crystal	method	remark	result
monolayer WS<sub>2</sub> contacted by NbC(100)	r2SCAN+rVV10 with HSE06 band edges	this method failed a lab check: a barrier's change between two contacts, against spectra	E<sub>c</sub> − E<sub>F</sub> at the interface 0.217 eV; E<sub>F</sub> − E<sub>v</sub> at the interface 1.849 eV
cubic LuPd(110) on a SiO<sub>2</sub>(100) (P4<sub>1</sub>2<sub>1</sub>2) substrate	r2SCAN+rVV10 with HSE06 band edges	this method failed a lab check: a barrier's change between two metals on one substrate	E<sub>c</sub> − E<sub>F</sub> at the interface 2.57 eV; E<sub>F</sub> − E<sub>v</sub> at the interface 4.98 eV
face-centered cubic Ag(111) on a cubic Mg<sub>2</sub>Ge(111) substrate	r2SCAN+rVV10 with HSE06 band edges	this method failed a lab check: a barrier's change between two metals on one substrate	E<sub>c</sub> − E<sub>F</sub> at the interface 0.138 eV; E<sub>F</sub> − E<sub>v</sub> at the interface 0.283 eV
VPt/InAlP<sub>2</sub>(110) metal-semiconductor junction	r2SCAN with HSE06 band edges	this method failed its lab check	E<sub>c</sub> − E<sub>F</sub> at the interface 1.28 eV; E<sub>F</sub> − E<sub>v</sub> at the interface 0.96 eV
Hf/Ga<sub>2</sub>AsP(001) metal-semiconductor junction	r2SCAN with HSE06 band edges	this method failed a lab check: a barrier's change between two contacts on one III–V crystal; this method failed a lab check: a barrier's change between two nitrides or other such compounds on Si or Ge	E<sub>c</sub> − E<sub>F</sub> at the interface 0.80 eV; E<sub>F</sub> − E<sub>v</sub> at the interface 1.01 eV
Os(0001)–SrO(110) interface	r2SCAN+rVV10 with HSE06 band edges	-	E<sub>c</sub> − E<sub>F</sub> at the interface 1.86 eV
orthorhombic Y<sub>4</sub>C<sub>5</sub>(100) on a monoclinic InGa<sub>3</sub>N<sub>4</sub>(010) [wurtzite (11-20)] substrate	r2SCAN+rVV10 with HSE06 band edges	this method failed a lab check: a barrier's change between two metals on one substrate	E<sub>c</sub> − E<sub>F</sub> at the interface 0.261 eV; E<sub>F</sub> − E<sub>v</sub> at the interface 1.93 eV
I4/m Ti5Te4(100) on Pbcn MgTe2O5(001)	r2SCAN+rVV10 with HSE06 band edges	this method failed a lab check: a barrier's change between two metals on one substrate	E<sub>c</sub> − E<sub>F</sub> at the interface 0.99 eV; E<sub>F</sub> − E<sub>v</sub> at the interface 2.28 eV
rhombohedral Ti<sub>8</sub>C<sub>5</sub>(0001) on a hexagonal AlN(0001)B substrate, fit 3	r2SCAN+rVV10 with HSE06 band edges	this method failed a lab check: a barrier's change between two metals on one substrate	E<sub>c</sub> − E<sub>F</sub> at the interface 1.29 eV; E<sub>F</sub> − E<sub>v</sub> at the interface 4.35 eV
face-centered cubic Au(110) on a cubic CsAu(110) substrate	r2SCAN+rVV10 with HSE06 band edges	this method failed a lab check: a barrier's change between two metals on one substrate	E<sub>c</sub> − E<sub>F</sub> at the interface 0.554 eV; E<sub>F</sub> − E<sub>v</sub> at the interface 0.516 eV
RuAl(110)–CaF<sub>2</sub>(111) interface	r2SCAN+rVV10 with HSE06 band edges	-	E<sub>c</sub> − E<sub>F</sub> at the interface 3.71 eV
Pd<sub>2</sub>Si/ZnO(10-10) metal-semiconductor junction	r2SCAN with HSE06 band edges	this method failed its lab check	E<sub>c</sub> − E<sub>F</sub> at the interface -0.23 eV; E<sub>F</sub> − E<sub>v</sub> at the interface 2.73 eV
TiAl/Ga<sub>2</sub>AsSb(110) metal-semiconductor junction	r2SCAN with HSE06 band edges	this method failed a lab check: a barrier's change between two contacts on one III–V crystal; this method failed a lab check: a barrier's change between two nitrides or other such compounds on Si or Ge	E<sub>c</sub> − E<sub>F</sub> at the interface 0.16 eV; E<sub>F</sub> − E<sub>v</sub> at the interface 0.25 eV
hexagonal Re(0001) on a trigonal Nd<sub>2</sub>O<sub>2</sub>Se(0001) substrate	r2SCAN+rVV10 with HSE06 band edges	this method failed a lab check: a barrier's change between two metals on one substrate; 4f levels left out	E<sub>c</sub> − E<sub>F</sub> at the interface 1.28 eV; E<sub>F</sub> − E<sub>v</sub> at the interface 1.70 eV
trigonal Ta<sub>2</sub>C(0001) on a tetragonal Sr<sub>3</sub>Ti<sub>2</sub>O<sub>7</sub>(001) substrate	r2SCAN+rVV10 with HSE06 band edges	this method failed a lab check: a barrier's change between two metals on one substrate	E<sub>c</sub> − E<sub>F</sub> at the interface -0.0714 eV; E<sub>F</sub> − E<sub>v</sub> at the interface 3.52 eV
NaCl-type InTe(111) on a rhombohedral RbNdSe<sub>2</sub>(0001) substrate	r2SCAN+rVV10 with HSE06 band edges	this method failed a lab check: a barrier's change between two metals on one substrate; 4f levels left out	E<sub>c</sub> − E<sub>F</sub> at the interface 2.46 eV; E<sub>F</sub> − E<sub>v</sub> at the interface 0.05 eV